Compound & Symmetry & Functional & Result \\
\hline
Cu2 O5 Ti1 & Cmcm & r2SCAN & unit cell volume 345.9 Å³; number of formula units Z 4 \\
Al4 Mo3 Ti9 & Pm$\bar{3}$m & r2SCAN & unit cell volume (16 atoms) 258.4 Å³ \\
indium niobate & I4$_1$md & PBEsol & unit cell volume (24 atoms) 295.4 Å³ \\
Hf7 O16 Ru1 & P1 & r2SCAN & unit cell volume (Z = 1) 267.4 Å³ \\
InAlGa2Sb4 & Amm2 & LDA & unit cell volume (16 atoms) 466.1 Å³; volume per atom 29.13 Å³ \\
Be3 Fe1 & R$\bar{3}$m & r2SCAN & unit cell volume (hexagonal axes, Z = 9) 307.8 Å³ \\
Mg5 S5 Se1 Zn1 & R3 & HSE06 & unit cell volume (hexagonal axes) 817.4 Å³; number of atoms in the cell 36 \\
Y3CuO & Cmcm & r2SCAN & unit cell volume (Z = 4) 407.7 Å³; volume per atom 20.38 Å³ \\
Ni1 Pt1 Se2 & Pnnm & PBEsol & unit cell volume (Z = 2) 133.8 Å³; volume per atom 16.73 Å³ \\
As5 Ga6 Sb1 & P3m1 & GFN1-xTB (tight binding) & unit cell volume (12 atoms) 299.0 Å³ \\
GaCr4Se8 & F-43m & r2SCAN & unit cell volume 1129 Å³; number of atoms in the cell 52 \\
InAl5AsSb5 & P3m1 & TM & unit cell volume (Z = 1) 345.5 Å³ \\